AuNbSe2 (space group P6_3/mmc) was studied in r²SCAN, where its onset of interband transitions equals 0.61 eV, its solar absorptance at zero transmittance equals 61 %, its daylight transmission at 10 nm thickness equals 44 %, its bandwidth of hyperbolic dispersion equals 0.00 eV and its avg. Im ε_inter for λ from 800 to 2500 nm equals 8.2.
AcAlIO6 (space group P312) was studied in r²SCAN, where its onset of interband transitions equals 3.17 eV, its solar absorptance at zero transmittance equals 87 %, its daylight transmission at 10 nm thickness equals 95 %, its bandwidth of hyperbolic dispersion equals 0.00 eV and its avg. Im ε_inter for λ from 800 to 2500 nm equals 0.00.
SrCaCu2Sb2 (space group P-3m1) was studied in r²SCAN, where its onset of interband transitions equals 1.42 eV, its solar absorptance at zero transmittance equals 56 %, its daylight transmission at 10 nm thickness equals 16 %, its bandwidth of hyperbolic dispersion equals 0.00 eV and its avg. Im ε_inter for λ from 800 to 2500 nm equals 0.32.